Simulation summary

Calculations on TaNb$_2$Si$_6$ [C222] with DFT-r2SCAN yield a theoretical band gap in the presence of spin-orbit coupling of 0.00 eV.

Calculations on L12 Ni$_3$Ge (+1.6% uniaxial strain along [111]) with DFT (LDA) (remark: without LO-TO splitting) yield a highest phonon wavenumber at q = 0 (without LO–TO splitting) of 306 cm⁻¹.

With DFT-r2SCAN, we obtain for the (201) facet of La$_8$Sc$_7$AlO$_{24}$ [P-1] a specific surface energy of 1.2 J/m².

Calculations on YAl5 [P6322] with DFT-r2SCAN yield an incompressibility of 84 GPa.

Calculations on Bi$_3$TiSbO$_9$ [P2$_1$] with DFT-r2SCAN yield a Bader partial charge averaged over Bi sites of 2.00 e, a Bader partial charge averaged over Ti sites of 2.31 e, a Bader partial charge averaged over Sb sites of 3.05 e and a Bader partial charge averaged over O sites of -1.26 e.

Calculations on Pt$_2$Ag$_3$Au$_3$ [Fmmm] with SG4 yield a volume per atom of 16 Å3/atom.

Calculations on a neutral vacant Ag site in GdMgAg [P-62m] (site 2d at 1/3 2/3 0.5, Ag-rich) with DFT-r2SCAN yield a formation energy before relaxation of 1.23 eV and a change in net magnetisation of 0.0 Bohr magnetons.

With DFT-r2SCAN, we obtain for Pt6AlGa [Fm-3m] (1 + 1 superlattice) a crystal density of 17.72 g cm⁻³, an average nearest-neighbor distance ⟨d$_{NN}$⟩ of 2.758 Å, a cell length a of 7.802 Å, an average bond length from Al to its 12 closest atoms of 2.758 Å and an average bond length from Ga to its 12 closest atoms of 2.758 Å.

Calculations on Fe$_6$Al$_3$InSi$_6$ [P1] with DFT-HSE06 yield a formation energy per atom of 0.0 eV/atom.

Calculations on the (110) facet of Ag$_3$Cu$_2$ [P4mm] (6.1 Å film) with DFT-r2SCAN yield a specific surface energy of 1.2 J/m².

With DFT-r2SCAN, we obtain for Ti3Au4 [I4/mmm] a C$_{11}$ of 195 GPa, a C$_{12}$ of 153 GPa, a C$_{13}$ of 127 GPa, a C$_{33}$ of 240 GPa, a C$_{44}$ of 81.8 GPa and a C$_{66}$ of 117 GPa.

With DFT-r2SCAN, we obtain for Na4AgF5 [Immm] a m*$_{DOS}$ (electrons) of 0.72 m₀, an effective density of states at the conduction band edge at 300 K of 1.5e+19 per cm³, an energy difference between the first and second conduction bands of 3.13 eV, an effective hole mass of 2.1 m₀, a hole density-of-states effective mass of 5.2 m₀ and an effective DOS N$_v$ (T = 300 K) of 3e+20 per cm³.

Calculations on hole-type charge carriers in filled skutterudite ThFe$_4$P$_{12}$ with r2SCAN with spin–orbit coupling (remark: The undoped crystal's own electrons and holes change the coefficient by 10 μV/K or more up to 10¹⁸ per cm³ at 900 K, and the second set's often at heavier doping and lower temperature too. Those values hang on the gap, and on giving electrons and holes the same relaxation time. r2SCAN usually makes a gap too narrow. HSE06 gives these bands a gap of 1.05 eV) yield a Seebeck coefficient at 600 K and a carrier concentration of 1e+18 cm⁻³ of 438 uV/K, a Seebeck coefficient at 600 K and a carrier concentration of 1e+19 cm⁻³ of 248 uV/K, a Seebeck coefficient at 600 K and a carrier concentration of 1e+20 cm⁻³ of 106 uV/K and a Seebeck coefficient at 600 K and a carrier concentration of 1e+21 cm⁻³ of 54 uV/K.

With DD-r2SCANH, we obtain for Al2PAs [P3m1] (+3% uniaxial strain along [0001], other dimensions held) a theoretical E$_g$^dir of 3.090 eV.

Calculations on AgCdAlTe$_3$ [C222$_1$] with DFT-HSE06 yield a theoretical VBM–CBM gap of 1.9 eV.

With DFT-PBEsol, we obtain for Au$_4$Zn$_2$Al [I4/mmm] a formation energy per atom of -0.2 eV/atom.